Simulation summary

According to r2SCAN, ScNbRh2 (P4/mmm) has a formation enthalpy of -0.68 eV atom⁻¹. At the r2SCAN+rVV10 level, SrSbS2F (P-1) shows a formation enthalpy of -2.00 eV atom⁻¹. According to r2SCAN, BaNb2Co2As4 (P21/m) has a formation enthalpy of -0.67 eV atom⁻¹. At the r2SCAN level, Ti5Al2C3 MAX phase shows a formation enthalpy of -0.85 eV atom⁻¹. According to r2SCAN, Sc2Fe (P-1) has a formation enthalpy of 0.03 eV atom⁻¹. According to r2SCAN, TiMnH (Pmma) has a formation enthalpy of -0.25 eV atom⁻¹. At the r2SCAN+rVV10 level, ordered Mg0.75Cd0.25Po (P-43m) shows a formation enthalpy of -0.62 eV atom⁻¹. According to optPBE-vdW, Sc2B (P-3m1) has a formation enthalpy of -0.05 eV atom⁻¹. According to MACE-MPA-0 (machine-learned potential), ordered Cu2ZrTe2.5S0.5 (Cm) has a formation enthalpy of -0.59 eV atom⁻¹. At the r2SCAN level, Sr3In2Ga4 (C2/m) shows a formation enthalpy of -0.56 eV atom⁻¹. At the HSE06 level, BiZn2BF4 (I-4) shows a formation enthalpy of -1.95 eV atom⁻¹. At the r2SCAN level, Ba3Au4Zn7 (C2/m) shows a formation enthalpy of -0.43 eV atom⁻¹. At the HSE06 level, spinel zinc gallate (NSP calculation) shows a formation enthalpy of -1.89 eV atom⁻¹. According to r2SCAN+U+rVV10, Cu(BF4)F (C2/m) has a formation enthalpy of -2.52 eV atom⁻¹. At the revTPSS level, hexagonal palladium silicide shows a formation enthalpy of -0.77 eV atom⁻¹. When it is measured, the formation enthalpy is -240 kJ/mol (298 K). According to r2SCAN, β-molybdenum diboride has a formation enthalpy of -0.45 eV atom⁻¹. Experiment gives MoB2 (hexagonal, P6/mmm) a formation enthalpy of -96.2 kJ/mol (298 K).